Simulation summary

InAg4La (Cmmm, no. 65); hybrid DFT (HSE06); incompressibility 73 GPa
Pt2Co3Cu (P2/m, no. 10); DFT (PBEsol); incompressibility 230 GPa
Cu2Si (Immm, no. 71); DFT (r2SCAN); incompressibility 150 GPa
InSbO4 (Cmmm); DFT (r2SCAN); incompressibility 186 GPa
Ta4Mo (R-3m); hybrid DFT (HSE06); incompressibility 218 GPa
BiSnLa (Cmcm, no. 63); r²SCAN+rVV10; incompressibility 57 GPa
Yb8Si11 (Imm2); DFT (r2SCAN); incompressibility 66 GPa
Pd8Ge2Se (C2/m, no. 12); DFT (r2SCAN); incompressibility 147 GPa
TiZrMgB6 (P6mm, no. 183); DFT (r2SCAN); incompressibility 205 GPa
Sc5Se5S3 (P21, no. 4); r²SCAN+rVV10; incompressibility 51 GPa
Ca4Co2NiC5 (C2/m); DFT (r2SCAN); incompressibility 86 GPa
Zr2CN (P63/mmc); DFT (PBEsol); incompressibility 252 GPa